We ran r2SCAN on Hf₃Zr₃ZnSb₂ (space group P-62m, No. 189) and found that its Drude plasma frequency is 2.64 eV, its root-mean-square Fermi velocity is 3.70 ×10⁵ m/s, its ρ0 × λ is 26.4 ×10⁻¹⁶ Ω m², its smallest principal plasma frequency is 1.53 eV, its largest intraband plasma frequency is 4.03 eV and its figure of merit ρλ along the optimal transport axis is 11.4 ×10⁻¹⁶ Ω m².
When the (100) face of La₃Mn₄Sn₄ (space group Immm, No. 71) (terminated by La₃Mn₄Sn₄ over La₃Mn₄Sn₄) is calculated with r2SCAN, the E_vac − EF is 3.75 eV.